DFT results

Ba₃SrAsBiO (Imm2)
functional: r2SCAN
hole mass (harmonic mean over directions): 0.287 m_e
highest zone-centre vibration of the computed cell: 275.4 cm⁻¹
energy of mixing from Sr4AsBiO and Ba4AsBiO in the I4mm structure: -10.52 meV/atom

chromium titanium sulfide CrTiS₃ (R-3)
functional: r2SCAN
net moment: 0.80 μB per atom

Co₃Ti₃Te₂O₁₆ (Cm)
functional: r2SCAN+U
mean electron mass: 3.60 electron masses

InAl₅As₅Sb (Cm), neutral H at an interstitial site, 36-atom supercell, referenced to the pure elements
functional: LDA
remark: doubtful: it includes the strain energy of another functional's geometry
defect formation energy: 1.01 eV

strontium indium tantalum oxide Sr₂InTaO₆ (C2/m), Ta-site Ti
functional: r2SCAN with HSE06 band edges
remark: further charges may be stable
emission width at 300 K (electron capture at charge 0): 0.69 eV

Hf-Cu-Ga compound HfCu₆Ga₆ (Immm)
functional: r2SCAN
states at the Fermi level: 0.21 per eV per atom

lutetium gold silicide LuAuSi (P-6m2)
functional: r2SCAN
field gradient Vzz (Si): 3.52 ×10²¹ V/m²
field gradient's asymmetry (Si): 0.00

Mo(110)/monoclinic Al₂O₃(100), lattice match 2
functional: r2SCAN+rVV10
remark: this method failed a lab check: work of separation
work of separation: 0.942 J/m²